According to r2SCAN, monoclinic EuC2 in C2/c, no. 15 has a resistivity × MFP, worst axis of 349 ×10⁻¹⁶ Ω m².

According to r2SCAN, Mg4Ni3Cu in P4/mmm has a resistivity × MFP, worst axis of 12.8 ×10⁻¹⁶ Ω m² and a spin polarization of the current of 48 %.

According to r2SCAN, triclinic Ga4La3Ba5O16 in P1, no. 1 has a resistivity × MFP, worst axis of 208 ×10⁻¹⁶ Ω m² and a spin polarization of the current of -91 %.

According to r2SCAN, LaIrSiN in P4/nmm has a resistivity × MFP, worst axis of 20.4 ×10⁻¹⁶ Ω m².

According to r2SCAN, trigonal WTa6Ti2 in P-3m1, no. 164 has a resistivity × MFP, worst axis of 10.1 ×10⁻¹⁶ Ω m².

At the r2SCAN level, orthorhombic IrRuMg4La2 in Amm2, no. 38 shows a resistivity × MFP, worst axis of 32.1 ×10⁻¹⁶ Ω m².

At the r2SCAN level, tetragonal Pd5RhBa8 in I-4, no. 82 shows a resistivity × MFP, worst axis of 35.6 ×10⁻¹⁶ Ω m².

At the r2SCAN level, tetragonal Zn3V2 in I4/mmm, no. 139 shows a resistivity × MFP, worst axis of 26.7 ×10⁻¹⁶ Ω m².

At the r2SCAN level, monoclinic VNbSb4 in Cm, no. 8 shows a resistivity × MFP, worst axis of 142 ×10⁻¹⁶ Ω m².

According to r2SCAN, hexagonal Ir3LaSi2 in P6/mmm, no. 191 has a resistivity × MFP, worst axis of 30.1 ×10⁻¹⁶ Ω m².

At the r2SCAN level, Ta2Pd3Pt4 in C2/m shows a resistivity × MFP, worst axis of 25.6 ×10⁻¹⁶ Ω m².

At the r2SCAN level, monoclinic Sn3AlCo2Y2 in Cm, no. 8 shows a resistivity × MFP, worst axis of 43.6 ×10⁻¹⁶ Ω m².

At the r2SCAN level, triclinic Co2Ba2Ge2C in P-1, no. 2 shows a resistivity × MFP, worst axis of 62.8 ×10⁻¹⁶ Ω m².

At the r2SCAN level, hexagonal Bi3In3Sc10 in P-62m, no. 189 shows a resistivity × MFP, worst axis of 75.7 ×10⁻¹⁶ Ω m² and a spin polarization of the current of 14 %.

At the r2SCAN level, YFe7Co5 in Imm2 shows a resistivity × MFP, worst axis of 16.6 ×10⁻¹⁶ Ω m² and a spin polarization of the current of 73 %.

According to r2SCAN, Ba4Ag2In in R-3m has a resistivity × MFP, worst axis of 33.7 ×10⁻¹⁶ Ω m² and a spin polarization of the current of -18 %.

At the r2SCAN level, Y3Ni4Sn2 in C2/m shows a resistivity × MFP, worst axis of 29.5 ×10⁻¹⁶ Ω m².

According to r2SCAN, trigonal InPd4Ba2Ge in P-3m1, no. 164 has a resistivity × MFP, worst axis of 188 ×10⁻¹⁶ Ω m².

According to r2SCAN, orthorhombic Al2PtY in Pnma, no. 62 has a resistivity × MFP, worst axis of 50.0 ×10⁻¹⁶ Ω m².

At the r2SCAN level, YAg5Ga7 in Imm2 shows a resistivity × MFP, worst axis of 18.7 ×10⁻¹⁶ Ω m².

According to r2SCAN, Rh6Ga5Si in Immm has a resistivity × MFP, worst axis of 18.0 ×10⁻¹⁶ Ω m².

At the r2SCAN level, tetragonal FeMn in P4/nmm, no. 129 shows a resistivity × MFP, worst axis of 19.8 ×10⁻¹⁶ Ω m².

At the r2SCAN level, Sr2Pd in Pnma shows a resistivity × MFP, worst axis of 51.1 ×10⁻¹⁶ Ω m².

At the r2SCAN level, hexagonal Sn2FeZr3Hf3 in P-62m, no. 189 shows a resistivity × MFP, worst axis of 56.5 ×10⁻¹⁶ Ω m².